Calculated properties

[DFT (r2SCAN)] MgPt3(SO4)6 in No. 146: vibrational entropy at 50 K = 51 J/(mol K), vibrational entropy at 100 K = 163 J/(mol K), vibrational entropy at 200 K = 388 J/(mol K), vibrational entropy at 298 K = 578 J/(mol K), vibrational entropy at 600 K = 1027 J/(mol K), vibrational entropy at 1000 K = 1418 J/(mol K)
[r²SCAN+U] Na14Mn2O9 in No. 147: vibrational entropy at 50 K = 28 J/(mol K), vibrational entropy at 100 K = 138 J/(mol K), vibrational entropy at 200 K = 398 J/(mol K), vibrational entropy at 298 K = 600 J/(mol K), vibrational entropy at 600 K = 1005 J/(mol K), vibrational entropy at 1000 K = 1318 J/(mol K)
[DFT (r2SCAN)] Ca2BiInO6 in No. 148: vibrational entropy at 50 K = 17 J/(mol K), vibrational entropy at 100 K = 63 J/(mol K), vibrational entropy at 200 K = 156 J/(mol K), vibrational entropy at 298 K = 231 J/(mol K), vibrational entropy at 600 K = 386 J/(mol K), vibrational entropy at 1000 K = 509 J/(mol K)
[DFT (r2SCAN)] HfV2Ga4 in No. 139: vibrational entropy at 50 K = 16.8 J/(mol K), vibrational entropy at 100 K = 65.1 J/(mol K), vibrational entropy at 200 K = 153.3 J/(mol K), vibrational entropy at 298 K = 215.6 J/(mol K), vibrational entropy at 600 K = 333.2 J/(mol K), vibrational entropy at 1000 K = 421.4 J/(mol K)
[DFT (r2SCAN)] Rb2CrO4 in Pnma: vibrational entropy at 50 K = 35.7 J/(mol K), vibrational entropy at 100 K = 88.2 J/(mol K), vibrational entropy at 200 K = 161.7 J/(mol K), vibrational entropy at 298 K = 212.8 J/(mol K), vibrational entropy at 600 K = 317.8 J/(mol K), vibrational entropy at 1000 K = 402.5 J/(mol K) [expt.: standard entropy 218 J/(mol K) (orthorhombic, 298 K)]
[r²SCAN+rVV10] Mg3MnSe4 in No. 31: vibrational entropy at 50 K = 36.8 J/(mol K), vibrational entropy at 100 K = 96.8 J/(mol K), vibrational entropy at 200 K = 198.4 J/(mol K), vibrational entropy at 298 K = 268.8 J/(mol K), vibrational entropy at 600 K = 403.2 J/(mol K), vibrational entropy at 1000 K = 503.2 J/(mol K)
[DFT (r2SCAN)] L12 CrPt3: vibrational entropy at 50 K = 17.2 J/(mol K), vibrational entropy at 100 K = 54.4 J/(mol K), vibrational entropy at 200 K = 111.6 J/(mol K), vibrational entropy at 298 K = 148.8 J/(mol K), vibrational entropy at 600 K = 217.2 J/(mol K), vibrational entropy at 1000 K = 267.6 J/(mol K)
[DFT (r2SCAN)] CsCl-type LiAg: vibrational entropy at 50 K = 13.8 J/(mol K), vibrational entropy at 100 K = 29.6 J/(mol K), vibrational entropy at 200 K = 53.4 J/(mol K), vibrational entropy at 298 K = 70.4 J/(mol K), vibrational entropy at 600 K = 103.4 J/(mol K), vibrational entropy at 1000 K = 128.4 J/(mol K)
[r²SCAN+U] CrTiO3 in No. 1: vibrational entropy at 50 K = 1.5 J/(mol K), vibrational entropy at 100 K = 10.5 J/(mol K), vibrational entropy at 200 K = 42.0 J/(mol K), vibrational entropy at 298 K = 74.0 J/(mol K), vibrational entropy at 600 K = 147.5 J/(mol K), vibrational entropy at 1000 K = 208.0 J/(mol K)
[DFT (r2SCAN)] CaCu3O4 in No. 223: vibrational entropy at 50 K = 5.6 J/(mol K), vibrational entropy at 100 K = 31.2 J/(mol K), vibrational entropy at 200 K = 97.6 J/(mol K), vibrational entropy at 298 K = 156.0 J/(mol K), vibrational entropy at 600 K = 280.0 J/(mol K), vibrational entropy at 1000 K = 378.4 J/(mol K)
[DFT (r2SCAN)] Co3CuN in Pm-3m: vibrational entropy at 50 K = 6.5 J/(mol K), vibrational entropy at 100 K = 33.0 J/(mol K), vibrational entropy at 200 K = 85.5 J/(mol K), vibrational entropy at 298 K = 124.0 J/(mol K), vibrational entropy at 600 K = 202.5 J/(mol K), vibrational entropy at 1000 K = 264.0 J/(mol K)
[DFT (r2SCAN)] NaPrO2 in No. 141: vibrational entropy at 50 K = 8.4 J/(mol K), vibrational entropy at 100 K = 28.8 J/(mol K), vibrational entropy at 200 K = 70.4 J/(mol K), vibrational entropy at 298 K = 103.2 J/(mol K), vibrational entropy at 600 K = 167.6 J/(mol K), vibrational entropy at 1000 K = 217.2 J/(mol K)
[DFT (r2SCAN)] ZrFe6Ge6 in P6/mmm: vibrational entropy at 50 K = 21 J/(mol K), vibrational entropy at 100 K = 103 J/(mol K), vibrational entropy at 200 K = 264 J/(mol K), vibrational entropy at 298 K = 380 J/(mol K), vibrational entropy at 600 K = 597 J/(mol K), vibrational entropy at 1000 K = 760 J/(mol K)
[r²SCAN+U] Fe2Pt2O7 in No. 227: vibrational entropy at 50 K = 10 J/(mol K), vibrational entropy at 100 K = 45 J/(mol K), vibrational entropy at 200 K = 125 J/(mol K), vibrational entropy at 298 K = 197 J/(mol K), vibrational entropy at 600 K = 358 J/(mol K), vibrational entropy at 1000 K = 491 J/(mol K)
[DFT (r2SCAN)] A15 Nb3Pt in No. 223: vibrational entropy at 50 K = 18.4 J/(mol K), vibrational entropy at 100 K = 56.0 J/(mol K), vibrational entropy at 200 K = 112.8 J/(mol K), vibrational entropy at 298 K = 150.4 J/(mol K), vibrational entropy at 600 K = 218.4 J/(mol K), vibrational entropy at 1000 K = 268.8 J/(mol K)
[DFT (r2SCAN)] C15 SrRh2: vibrational entropy at 50 K = 14.7 J/(mol K), vibrational entropy at 100 K = 46.2 J/(mol K), vibrational entropy at 200 K = 91.2 J/(mol K), vibrational entropy at 298 K = 119.7 J/(mol K), vibrational entropy at 600 K = 171.3 J/(mol K), vibrational entropy at 1000 K = 209.4 J/(mol K)
[DFT (r2SCAN)] ScAlCO in No. 186: vibrational entropy at 50 K = 0.8 J/(mol K), vibrational entropy at 100 K = 7.6 J/(mol K), vibrational entropy at 200 K = 31.6 J/(mol K), vibrational entropy at 298 K = 56.0 J/(mol K), vibrational entropy at 600 K = 113.2 J/(mol K), vibrational entropy at 1000 K = 161.2 J/(mol K)
[DFT (r2SCAN)] Na2CrTi2Se6 in No. 2: vibrational entropy at 50 K = 38 J/(mol K), vibrational entropy at 100 K = 130 J/(mol K), vibrational entropy at 200 K = 279 J/(mol K), vibrational entropy at 298 K = 381 J/(mol K), vibrational entropy at 600 K = 566 J/(mol K), vibrational entropy at 1000 K = 705 J/(mol K)
[DFT (r2SCAN)] RbPt2S3 in No. 166: vibrational entropy at 50 K = 34.2 J/(mol K), vibrational entropy at 100 K = 78.0 J/(mol K), vibrational entropy at 200 K = 148.8 J/(mol K), vibrational entropy at 298 K = 200.4 J/(mol K), vibrational entropy at 600 K = 299.4 J/(mol K), vibrational entropy at 1000 K = 374.4 J/(mol K)
[DFT (r2SCAN)] BaPd(SO4)2 in No. 12: vibrational entropy at 50 K = 35 J/(mol K), vibrational entropy at 100 K = 89 J/(mol K), vibrational entropy at 200 K = 180 J/(mol K), vibrational entropy at 298 K = 251 J/(mol K), vibrational entropy at 600 K = 413 J/(mol K), vibrational entropy at 1000 K = 551 J/(mol K)
[DFT (r2SCAN)] Ba2CuScO4 in No. 123: vibrational entropy at 50 K = 22.4 J/(mol K), vibrational entropy at 100 K = 71.2 J/(mol K), vibrational entropy at 200 K = 156.8 J/(mol K), vibrational entropy at 298 K = 220.0 J/(mol K), vibrational entropy at 600 K = 347.2 J/(mol K), vibrational entropy at 1000 K = 445.6 J/(mol K)
[DFT (r2SCAN)] MnGeO in Imm2: vibrational entropy at 50 K = 9.6 J/(mol K), vibrational entropy at 100 K = 30.0 J/(mol K), vibrational entropy at 200 K = 65.4 J/(mol K), vibrational entropy at 298 K = 91.2 J/(mol K), vibrational entropy at 600 K = 140.7 J/(mol K), vibrational entropy at 1000 K = 178.2 J/(mol K)
[DFT (r2SCAN)] stannite-type Cu2MnSnS4: vibrational entropy at 50 K = 32.8 J/(mol K), vibrational entropy at 100 K = 91.2 J/(mol K), vibrational entropy at 200 K = 188.8 J/(mol K), vibrational entropy at 298 K = 258.4 J/(mol K), vibrational entropy at 600 K = 391.2 J/(mol K), vibrational entropy at 1000 K = 492.0 J/(mol K)
[DFT (r2SCAN)] CaMg2Rh in No. 62: vibrational entropy at 50 K = 12.0 J/(mol K), vibrational entropy at 100 K = 42.4 J/(mol K), vibrational entropy at 200 K = 94.8 J/(mol K), vibrational entropy at 298 K = 131.2 J/(mol K), vibrational entropy at 600 K = 198.4 J/(mol K), vibrational entropy at 1000 K = 248.8 J/(mol K)
[r²SCAN+rVV10] HgC4N2H4Cl2 in No. 12: vibrational entropy at 50 K = 40 J/(mol K), vibrational entropy at 100 K = 94 J/(mol K), vibrational entropy at 200 K = 173 J/(mol K), vibrational entropy at 298 K = 230 J/(mol K), vibrational entropy at 600 K = 364 J/(mol K), vibrational entropy at 1000 K = 490 J/(mol K)
[DFT (r2SCAN)] Ba2AgSbO6 in I4/m: vibrational entropy at 50 K = 24 J/(mol K), vibrational entropy at 100 K = 79 J/(mol K), vibrational entropy at 200 K = 179 J/(mol K), vibrational entropy at 298 K = 256 J/(mol K), vibrational entropy at 600 K = 414 J/(mol K), vibrational entropy at 1000 K = 537 J/(mol K)
[DFT (r2SCAN)] Cu6SnO8 in No. 225: vibrational entropy at 50 K = 18 J/(mol K), vibrational entropy at 100 K = 69 J/(mol K), vibrational entropy at 200 K = 186 J/(mol K), vibrational entropy at 298 K = 290 J/(mol K), vibrational entropy at 600 K = 516 J/(mol K), vibrational entropy at 1000 K = 698 J/(mol K)
[r²SCAN+rVV10] alpha-Cs3Sb2Cl9 in P-3m1: vibrational entropy at 50 K = 150 J/(mol K), vibrational entropy at 100 K = 315 J/(mol K), vibrational entropy at 200 K = 526 J/(mol K), vibrational entropy at 298 K = 659 J/(mol K), vibrational entropy at 600 K = 899 J/(mol K), vibrational entropy at 1000 K = 1077 J/(mol K)
[DFT (r2SCAN)] KEuIrH6 in No. 216: vibrational entropy at 50 K = 21.6 J/(mol K), vibrational entropy at 100 K = 56.7 J/(mol K), vibrational entropy at 200 K = 107.1 J/(mol K), vibrational entropy at 298 K = 146.7 J/(mol K), vibrational entropy at 600 K = 242.1 J/(mol K), vibrational entropy at 1000 K = 333.0 J/(mol K)
[r²SCAN+rVV10] C2H8ONI in No. 2: vibrational entropy at 50 K = 29 J/(mol K), vibrational entropy at 100 K = 66 J/(mol K), vibrational entropy at 200 K = 124 J/(mol K), vibrational entropy at 298 K = 165 J/(mol K), vibrational entropy at 600 K = 270 J/(mol K), vibrational entropy at 1000 K = 378 J/(mol K)
[r²SCAN+rVV10] Cs3CdBr5 in I4/mcm: vibrational entropy at 50 K = 137.7 J/(mol K), vibrational entropy at 100 K = 262.8 J/(mol K), vibrational entropy at 200 K = 407.7 J/(mol K), vibrational entropy at 298 K = 495.9 J/(mol K), vibrational entropy at 600 K = 651.6 J/(mol K), vibrational entropy at 1000 K = 765.9 J/(mol K)
[DFT (r2SCAN)] Ti2Ag in No. 139: vibrational entropy at 50 K = 8.7 J/(mol K), vibrational entropy at 100 K = 30.6 J/(mol K), vibrational entropy at 200 K = 69.3 J/(mol K), vibrational entropy at 298 K = 96.0 J/(mol K), vibrational entropy at 600 K = 146.4 J/(mol K), vibrational entropy at 1000 K = 184.2 J/(mol K)